DFT results

Compound & Space group & Method & Calculated E$_{g}$ [eV] \\
\hline
BeCoI$_{4}$ & I-4, tetragonal & DFT-HSE06 & 3.03 \\
Zr$_{3}$FeCo$_{8}$ & R3m, rhombohedral & DFT-r2SCAN & 0.00 \\
CsRb$_{5}$Bi$_{2}$ & P3m1, trigonal & DFT-HSE06 & 0.30 \\
SrNi(PO4)2 & C2/m & DFT-HSE06 & 2.09 \\
SnZrI$_{5}$Cl & P1, triclinic & DFT-HSE06 & 2.00 \\
CsHf$_{2}$N$_{3}$ & P6$_{3}$/mmc, hexagonal & DFT-HSE06 & 2.08 \\
MgIn$_{2}$S$_{4}$ & P-42m, tetragonal & TM & 1.98 \\
FeGe$_{2}$F$_{6}$ & C2/c, monoclinic & DFT-HSE06 & 1.87 \\
CH4LiN3 & P21/c & DFT-HSE06 & 5.82 \\
CsKGeTe3 & P-1 & r²SCAN+rVV10 & 0.98 \\
MoPt2 & Immm & DFT-HSE06 & 0.00 \\
Al2Ga2GeSb2Te & C2 & MS0 & 0.97 \\
aragonite-type SrCO$_{3}$ & - & HSE06+D3 & 6.50 \\
HfCoSn & P-62m, hexagonal & PBEsol+DMFT & 0.00 \\
BaBe$_{2}$H$_{6}$ & C2/c, monoclinic & DFT-HSE06 & 3.58 \\
Ta$_{2}$VFe$_{3}$ & R-3m, rhombohedral & vdW-DF2 & 0.00 \\